First-principles data

Formula & Symmetry & System & Functional & Remark & E$_{form}$ (E$_F$ at midgap) [eV] \\
\hline
MgZnSe2 & I-42d & interstitial Mg, in the growth that favours it most & r2SCAN+rVV10 with HSE06 band edges & - & 1.59 \\
kyanite (Al2SiO5) & P-1 & Mg on Al's site, site 2i at 0.45 0.7 0.7, in the growth that favours it most & r2SCAN with HSE06 band edges & further charges may be stable & -0.51 \\
Mo$_2$O$_4$(P$_2$O$_7$) & #62 & $\mathrm{H_{i}}$, at the allowed chemical potentials that minimize its formation energy & r2SCAN with HSE06 band edges & - & -0.10 \\
CdIn4As4S & R3m & Y on Cd's site, in the growth that favours it most & r2SCAN+rVV10 with HSE06 band edges & - & 1.00 \\